First-principles data

crystal, space group, functional, result
SrPbO2, "Pmc21, No. 26", SCAN+rVV10, cell volume V (Z = 2) 139.7 Å³
IrAl5, R-3c, MACE-MPA-0 (machine-learned potential), "unit cell volume (hexagonal axes, 36 atoms) 531.4 Å³"
Ni4CuZn3, P4/mmm, r2SCAN meta-GGA, volume of the conventional unit cell (8 atoms) 90.96 Å³
cubic perovskite yttrium monoaluminate, -, HSE06 hybrid DFT, unit cell volume 49.65 Å³; number of atoms in the cell 5
Mo3Sn, "P4/mmm, No. 123", HSE06 hybrid DFT, unit cell volume 65.68 Å³; number of formula units Z 1
Al2Pt, "I4/mcm, No. 140", r²SCAN+rVV10, unit cell volume (12 atoms) 191.5 Å³
Li2SrSe2, "P-3m1, No. 164", r²SCAN+rVV10, volume of the unit cell 114.5 Å³; number of atoms in the cell 5
CoGeF4, C2/c, DFT (PBEsol), unit cell volume 302.4 Å³; number of formula units Z 4
calcite-type indium(III) borate, -, AM05, unit cell volume (hexagonal axes) 320.6 Å³; number of formula units Z 6
CSi3, "R-3m, No. 166", SevenNet-0 (machine-learned potential), "cell volume (hexagonal axes, Z = 6) 343.0 Å³"
RbLiZnO2, C2/m, r²SCAN+D3(BJ), unit-cell volume (Z = 4) 267.2 Å³; volume per atom 13.36 Å³
SbGa2P2As, "Imm2, No. 44", DFT (PBE), cell volume 299.1 Å³; number of formula units Z 2
Zr2NbC3, "Pnma, No. 62", r2SCAN meta-GGA, volume of the unit cell 297.4 Å³; number of formula units Z 4
MgTiPtZn, "F-43m, No. 216", r²SCAN+SOC, unit cell volume 247.5 Å³; number of atoms in the cell 16
chromium(III) metaphosphate (CrP3O9), "Cc, No. 9", r²SCAN+U, conventional cell volume 631.8 Å³; number of formula units Z 4
LaFeGe3, "I4mm, No. 107", r2SCAN meta-GGA, unit-cell volume 192.7 Å³; number of atoms in the cell 10; volume per atom 19.27 Å³
ScW2N5, "R32, No. 155", r2SCAN meta-GGA, "cell volume (hexagonal axes, Z = 3) 388.1 Å³"
AcThO2N, "P-3m1, No. 164", r²SCAN+rVV10, conventional cell volume 169.8 Å³; number of formula units Z 2
tetragonal dimanganese boride, -, r2SCAN meta-GGA, unit cell volume 109.9 Å³; number of formula units Z 4
Rb4NaMg3F12, "Im-3m, No. 229", r2SCAN meta-GGA, cell volume V 569.2 Å³; number of formula units Z 2
ZrNiIr, Imma, DFT (PBEsol), cell volume 179.6 Å³; number of formula units Z 4
TaW3, "Ama2, No. 40", optB88-vdW, volume of the unit cell (Z = 4) 269.2 Å³
K2NiAs2, Cmcm, r2SCAN meta-GGA, unit cell volume (20 atoms) 510.0 Å³
HfMoGa6, "Cmmm, No. 65", r2SCAN meta-GGA, cell volume (Z = 2) 251.8 Å³
LaNiCd2, "Cmcm, No. 63", r2SCAN meta-GGA, cell volume 346.1 Å³; number of atoms in the cell 16
Sr3Ga4, Immm, WC, cell volume 391.8 Å³; number of atoms in the cell 14
molybdenum (Mo), "Im-3m, No. 229", revPBE, cell volume V 31.98 Å³; number of atoms in the cell 2
VTaNbC3, "C2, No. 5", DFT (PBEsol), cell volume V 123.9 Å³; number of atoms in the cell 12; volume per atom 10.32 Å³
Rb2Au3Ga2, "P21/c, No. 14", r2SCAN meta-GGA, unit cell volume (14 atoms) 408.8 Å³; volume per atom 29.20 Å³
TiZr8, "P6/mmm, No. 191", PET-OMAD-S (machine-learned potential), unit cell volume (Z = 1) 193.8 Å³
magnesium thioaluminate (MgAl2S4), "R3m, No. 160", r2SCAN meta-GGA, unit-cell volume (hexagonal axes) 789.2 Å³; number of formula units Z 6
SrNiPuO6, "C2/c, No. 15", r²SCAN+U, unit cell volume (Z = 4) 511.9 Å³